chalcopyrite MgP2Si, under uniaxial strain of +2% in the [110] direction
functional: GGA-PBEsol
lowest optical phonon at the zone centre (negative if imaginary): 116.0 cm⁻¹

Al2ScSr (Amm2, No. 38)
functional: GGA-PBEsol
lowest optical phonon at the zone centre (negative if imaginary): 112.4 cm⁻¹

AuLa3Zn2 (P4/mmm, No. 123)
functional: PET-OMAD-S (machine-learned potential)
remark: doubtful: it relaxed to a cell whose proportions differ from the given one's by over 8%
lowest optical phonon at the zone centre (negative if imaginary): 49.05 cm⁻¹

β-KrF2 (P42/mnm)
functional: DFT-LDA
lowest optical phonon at the zone centre (negative if imaginary): 35.98 cm⁻¹

HfNi4 (I4/m)
functional: HSE
lowest optical phonon at the zone centre (negative if imaginary): 144.5 cm⁻¹

ordered AgIn0.5Al0.5Se2 (I-4, No. 82)
functional: r²SCAN
lowest optical phonon at the zone centre (negative if imaginary): 25.38 cm⁻¹
mean lattice thermal conductivity at 300 K: 0.811 W/(m K)
lattice thermal conductivity across the c axis at 300 K: 0.845 W/(m K)
mean lattice thermal conductivity at 300 K with a single isotope of each element: 0.812 W/(m K)

Ga2Se4Zn (P-42m, No. 111)
functional: r²SCAN
lowest optical phonon at the zone centre (negative if imaginary): 77.36 cm⁻¹
mean lattice thermal conductivity at 300 K: 10.52 W/(m K)
lattice thermal conductivity across the c axis at 300 K: 11.57 W/(m K)
lattice thermal conductivity along the c axis at 300 K: 8.416 W/(m K)
mean lattice thermal conductivity at 300 K with a single isotope of each element: 10.99 W/(m K)

Pt2Si4Ti3 (P3m1, No. 156)
functional: PET-OMat-S (machine-learned potential)
lowest optical phonon at the zone centre (negative if imaginary): 68.67 cm⁻¹